First-principles data

At the r²SCAN with HSE06 band edges level, Ir_Ag in monoclinic AgIr(SO₄)₂ [C2/m, monoclinic] (in the growth that favours it most) (remark: further charges may be stable) shows a formation energy with Fermi level at valence band top (charge +2) of 2.28 eV, a formation energy with Fermi level at valence band top (charge +1) of 2.55 eV and a formation energy with Fermi level at valence band top (charge 0) of 4.25 eV. At the r²SCAN with HSE06 band edges level, Hᵢ in monoclinic ordered Ga₀.₁₂₅Al₀.₈₇₅N [Cm, monoclinic] (in the growth that favours it most) shows a formation energy with Fermi level at valence band top (charge +1) of -0.17 eV, a formation energy with Fermi level at valence band top (charge 0) of 3.63 eV and a formation energy with Fermi level at valence band top (charge -1) of 6.00 eV. At the r²SCAN+rVV10 with HSE06 band edges level, V_Ga in tetragonal Ga₂Te₅ [I4/m, tetragonal] (in the growth that favours it most) shows a formation energy with Fermi level at valence band top (charge -1) of 2.30 eV and a formation energy with Fermi level at valence band top (charge -3) of 3.30 eV. According to r²SCAN+rVV10 with HSE06 band edges, V_Zn in tetragonal ordered Mg₀.₅Zn₀.₅Se [P4̄m2, tetragonal] (in the growth that favours it most) has a formation energy with Fermi level at valence band top (charge +2) of 1.47 eV, a formation energy with Fermi level at valence band top (charge -1) of 3.09 eV and a formation energy with Fermi level at valence band top (charge -2) of 4.57 eV.